1. Eu3Mg4Y in P4/mmm: SevenNet-l3i5 (machine-learned potential) lowest optical phonon at the zone centre (negative if imaginary) 38.14 cm⁻¹
2. tetragonal BaNi2P2 in No. 139, 1.5 GPa: DFT-PBEsol lowest optical phonon at the zone centre (negative if imaginary) 106.5 cm⁻¹
3. tetragonal BaCuAlSi2 in No. 119, uniaxial strain ε = +1.6% along [001]: hybrid DFT (HSE06) lowest optical phonon at the zone centre (negative if imaginary) -26.91 cm⁻¹
4. tetragonal BaMgZnGa2 in No. 119, +2% uniaxial deformation along [110], cell otherwise fixed: DFT (r2SCAN) lowest optical phonon at the zone centre (negative if imaginary) 83.33 cm⁻¹
5. Ag2ScBO4 in I-4, +1.2% shear strain between [100] and [001]: DFT-PBEsol lowest optical phonon at the zone centre (negative if imaginary) 58.14 cm⁻¹, mean electronic relative permittivity 5.236, long-wavelength refractive index (mean over directions) 2.288
6. orthorhombic SiSSe in No. 46, (010) biaxial strain, ε∥ = +2%, ε⊥ = 0: rVV10 (remark: doubtful: it relaxed to a cell whose proportions differ from the given one's by over 8%) lowest optical phonon at the zone centre (negative if imaginary) 59.23 cm⁻¹
7. tetragonal LaAg2GeSi in No. 107, (001) biaxial strain, ε = +2.4%: HISS lowest optical phonon at the zone centre (negative if imaginary) 76.18 cm⁻¹
8. monoclinic Ge2Si3 in No. 8: DFT-PBEsol lowest optical phonon at the zone centre (negative if imaginary) 76.93 cm⁻¹
9. tetragonal bismuth niobate in No. 141: DFT-PBEsol lowest optical phonon at the zone centre (negative if imaginary) 50.43 cm⁻¹, mean electronic relative permittivity 5.287, long-wavelength refractive index (mean over directions) 2.299, birefringence (extraordinary less ordinary index) 0.247
10. LuCuSe2 in R-3m: DFT (r2SCAN) lowest optical phonon at the zone centre (negative if imaginary) 59.61 cm⁻¹
11. Cl in P21/c: HSE06+D3(BJ) (remark: doubtful: it relaxed to a cell whose proportions differ from the given one's by over 8%) lowest optical phonon at the zone centre (negative if imaginary) 55.50 cm⁻¹
12. In2PSb in R3m, on the lattice of In2AsSb: DFT-PBEsol lowest optical phonon at the zone centre (negative if imaginary) 30.59 cm⁻¹
13. monoclinic Cs2OsO2Cl4 in No. 12: DFT-PBEsol lowest optical phonon at the zone centre (negative if imaginary) 25.53 cm⁻¹, mean electronic relative permittivity 3.246, long-wavelength refractive index (mean over directions) 1.802
14. NaCuHgSnSe4 in I-4, -2.4% biaxial strain in the (110) plane: SevenNet-0 (machine-learned potential) lowest optical phonon at the zone centre (negative if imaginary) 27.98 cm⁻¹
15. hexagonal Be2Hf in No. 191, uniaxial strain ε = +2.25% along [11-20]: DFT-PBEsol lowest optical phonon at the zone centre (negative if imaginary) 365.5 cm⁻¹